Computed values

crystal	symmetry	method	result
Cu1 Sc3 Si3	C2/m	r2SCAN	second-order elastic constant C44 91.2 GPa; second-order elastic constant C55 71.7 GPa; second-order elastic constant C66 74.9 GPa; second-order elastic constant C15 1.9 GPa; second-order elastic constant C25 3.5 GPa; second-order elastic constant C35 1.4 GPa
O9 W2 Y2	P2_1/c	r2SCAN	second-order elastic constant C11 271 GPa; second-order elastic constant C12 103 GPa; second-order elastic constant C13 97.9 GPa; second-order elastic constant C22 222 GPa; second-order elastic constant C23 68.5 GPa; second-order elastic constant C33 226 GPa
C2 Hf8 O1	C2/m	r2SCAN	second-order elastic constant C44 97.7 GPa; second-order elastic constant C55 94.3 GPa; second-order elastic constant C15 -9.0 GPa
Er3 Pt4	R-3	r2SCAN	second-order elastic constant C11 166 GPa; second-order elastic constant C12 112 GPa; second-order elastic constant C13 103 GPa; second-order elastic constant C33 217 GPa; second-order elastic constant C44 36.5 GPa; second-order elastic constant C14 2.0 GPa
Bi2 Cr1 Fe1 O6	R3	r²SCAN+U and HSE06	second-order elastic constant C15 5.1 GPa
Ca3Al3N5	P-1	r2SCAN	second-order elastic constant C45 8.9 GPa; second-order elastic constant C46 -25.0 GPa; second-order elastic constant C56 -13.3 GPa
Ca2 F8 Sn1 Zn1	P2/m	r2SCAN	second-order elastic constant C46 7.2 GPa
Sb2 Sr1	P2_1/m	r²SCAN+rVV10	second-order elastic constant C44 28.1 GPa; second-order elastic constant C55 13.1 GPa; second-order elastic constant C66 35.6 GPa; second-order elastic constant C15 -6.0 GPa; second-order elastic constant C25 3.8 GPa; second-order elastic constant C35 -5.8 GPa
Pd2 Sr2 Zn1	C2/c	r2SCAN	second-order elastic constant C11 83.6 GPa; second-order elastic constant C12 36.3 GPa; second-order elastic constant C13 44.3 GPa; second-order elastic constant C22 80.4 GPa; second-order elastic constant C23 38.5 GPa; second-order elastic constant C33 80.9 GPa
Ge1 Mg2 Pt2	C2/c	r2SCAN	second-order elastic constant C11 218 GPa; second-order elastic constant C12 87.0 GPa; second-order elastic constant C13 73.1 GPa; second-order elastic constant C22 132 GPa; second-order elastic constant C23 78.3 GPa; second-order elastic constant C33 106 GPa
F2 O9 Sr2 Ti4	C2/m	r2SCAN	second-order elastic constant C46 5.4 GPa
Pb2Cu(BO3)2	P21/c	r2SCAN	second-order elastic constant C11 114 GPa; second-order elastic constant C12 66.7 GPa; second-order elastic constant C13 40.2 GPa; second-order elastic constant C22 101 GPa; second-order elastic constant C23 32.4 GPa; second-order elastic constant C33 76.5 GPa
CuV2Te2O10	P-1	r2SCAN	second-order elastic constant C44 60.1 GPa; second-order elastic constant C55 38.3 GPa; second-order elastic constant C66 55.8 GPa; second-order elastic constant C14 19.0 GPa; second-order elastic constant C15 -5.2 GPa; second-order elastic constant C16 13.7 GPa
Ag3 S8 Sn1 Y3	R-3m	r2SCAN	second-order elastic constant C11 119 GPa; second-order elastic constant C12 45.0 GPa; second-order elastic constant C13 41.2 GPa; second-order elastic constant C33 73.8 GPa; second-order elastic constant C44 8.4 GPa; second-order elastic constant C14 2.6 GPa
Pd12 V1 Zr3	P4/mmm	r2SCAN	second-order elastic constant C11 272 GPa; second-order elastic constant C12 139 GPa; second-order elastic constant C13 139 GPa; second-order elastic constant C33 269 GPa; second-order elastic constant C44 106 GPa; second-order elastic constant C66 107 GPa
Al12 Ca3 Rh4	P6_3/mmc	r2SCAN	second-order elastic constant C11 224 GPa; second-order elastic constant C12 71.2 GPa; second-order elastic constant C13 51.0 GPa; second-order elastic constant C33 232 GPa; second-order elastic constant C44 68.3 GPa
Mo1 Si1 V2	Ama2	r2SCAN	second-order elastic constant C11 424 GPa; second-order elastic constant C12 132 GPa; second-order elastic constant C13 131 GPa; second-order elastic constant C22 393 GPa; second-order elastic constant C23 160 GPa; second-order elastic constant C33 393 GPa
Pt9 Zn1 Zr2	P4/mmm	r2SCAN	second-order elastic constant C11 334 GPa; second-order elastic constant C12 186 GPa; second-order elastic constant C13 191 GPa; second-order elastic constant C33 331 GPa; second-order elastic constant C44 117 GPa; second-order elastic constant C66 112 GPa
Ba4CoNbO8	Cmmm	r²SCAN+U	second-order elastic constant C11 177 GPa; second-order elastic constant C12 73.4 GPa; second-order elastic constant C13 43.7 GPa; second-order elastic constant C22 184 GPa; second-order elastic constant C23 68.9 GPa; second-order elastic constant C33 180 GPa
O9 Pr1 Ta3	P2_1/m	r2SCAN	second-order elastic constant C11 260 GPa; second-order elastic constant C12 59.0 GPa; second-order elastic constant C13 122 GPa; second-order elastic constant C22 377 GPa; second-order elastic constant C23 37.2 GPa; second-order elastic constant C33 238 GPa
Al4 Ca1 S7	Pmn2_1	r2SCAN	second-order elastic constant C11 51.6 GPa; second-order elastic constant C12 12.7 GPa; second-order elastic constant C13 6.4 GPa; second-order elastic constant C22 57.9 GPa; second-order elastic constant C23 -0.1 GPa; second-order elastic constant C33 51.0 GPa
C4H14CdCl4N2	P2_1/c	r²SCAN+rVV10	second-order elastic constant C11 41.1 GPa; second-order elastic constant C12 13.4 GPa; second-order elastic constant C13 19.0 GPa; second-order elastic constant C22 43.2 GPa; second-order elastic constant C23 21.6 GPa; second-order elastic constant C33 34.3 GPa
B4 Mo1 Ti3 W2	Amm2	r2SCAN	second-order elastic constant C11 505 GPa; second-order elastic constant C12 146 GPa; second-order elastic constant C13 145 GPa; second-order elastic constant C22 514 GPa; second-order elastic constant C23 148 GPa; second-order elastic constant C33 503 GPa
C11H8CdClN3S	P-1	r²SCAN+rVV10	second-order elastic constant C44 8.1 GPa; second-order elastic constant C55 4.1 GPa; second-order elastic constant C66 11.0 GPa; second-order elastic constant C14 1.6 GPa; second-order elastic constant C15 0.9 GPa; second-order elastic constant C16 -1.6 GPa